Computed values

Calculations on SnNb2O6 [C2/c] (+3% biaxial strain in the (001) plane) with r²SCAN yield an average in-plane normal stress (+ tensile, − compressive) of 6.202 GPa. With r²SCAN, we obtain for Ba3Cr2O8 [#166] ((10-10)-plane biaxial strain: +1.5%) an average in-plane normal stress (+ tensile, − compressive) of 1.705 GPa.